PET-OMAD-S (machine-learned potential) gives BiYTl₂S₄ [P-1] a cell volume V (Z = 2) of 398.1 Å³ and a volume per atom of 24.88 Å³. PBE+D3(BJ) predicts that Nb3ReS4Se4 [P3m1] has a cell volume V (12 atoms) of 233.7 Å³. PBEsol gives Cd₃Zn₂S₃Te₂ [R3m] a cell volume V (hexagonal axes) of 778.2 Å³, a number of atoms in the cell of 30 and a volume per atom of 25.94 Å³. vdW-DF3-opt2 predicts that CoB [Pnma] has a cell volume V (Z = 4) of 61.20 Å³. LDA predicts that lithium arsenide [Fm-3m] has a cell volume V (16 atoms) of 217.0 Å³ and a volume per atom of 13.56 Å³. r2SCAN+rVV10 gives Mo₂WTaSi₈ [Cmm2] a cell volume V of 326.4 Å³, a number of atoms in the cell of 24 and a volume per atom of 13.60 Å³. r2SCAN gives lanthanum yttrium oxide [Cm] a cell volume V of 460.8 Å³ and a number of formula units Z of 6. r2SCAN predicts that AgNa₂KO₂ [I4mm] has a cell volume V of 218.0 Å³ and a number of formula units Z of 2. PBEsol gives V₅BaO₈ [P4/m] a cell volume V (Z = 1) of 146.7 Å³. r2SCAN predicts that Sb3PoO9 [Cmcm] has a cell volume V (Z = 4) of 679.1 Å³. rev-vdW-DF2 predicts that Ge₂BiSbSe₅ [R3m] has a cell volume V (hexagonal axes) of 709.3 Å³ and a number of formula units Z of 3. vdW-DF3-opt2 gives RbKNa2Se2 [P4mm] a cell volume V of 177.0 Å³ and a number of atoms in the cell of 6.